DFT results

formula	space group	case	theory	result
ordered Y₂SiSe₀.₅S₀.₅	R3m	-	TASK	DOS near E_F (about ±0.4 eV) 0.177 states/eV per atom
Na₄UTe₅	I4/m	-	r2SCAN+rVV10	U 6d partial density of states at the Fermi level per eV per U atom 0.028; U 5f partial density of states at the Fermi level per eV per U atom 0.16; Te 5s partial density of states at the Fermi level per eV per Te atom 0.001; Te 5p partial density of states at the Fermi level per eV per Te atom 0.87
Sc₂AgAl	Fm3̄m	-	r²SCAN	computed VBM–CBM gap 0.00 eV
Hf0.371Zr0.629S2	P-3m1	random alloy	r2SCAN+rVV10	atomic volume 22.7 Å³ per atom
Rb₂NpF₈	I4/mmm	-	r2SCAN+U	distance to the convex hull 0.0 meV atom⁻¹; ρ_calc 3.85 g/cm^3
yttrium hexacyanocobaltate(III) (YCo(CN)₆)	P6₃/mmc	(101̄0) slab, top layer 2 N, then Y, from the bulk band edges	r²SCAN	surface electron affinity (EA) 3.09 eV
Mg₆Rh	Cmcm	compare: elements	DFT-LDA	V_LDA 19.40 Å³ per atom; E_f (LDA) -0.193 eV/atom
CaLaMnMoO₆	Pc	-	r2SCAN+U shifted to the HSE06 gap	refractive index n (λ → ∞) 2.32; electronic part of the relative permittivity (ε_el) 5.39; real part of the complex refractive index at 589 nm 2.56; optical birefringence (λ → ∞) 0.107; birefringence value (Δn) at λ = 589 nm 0.173; threshold energy for direct absorption of 1 per micrometer 1.91 eV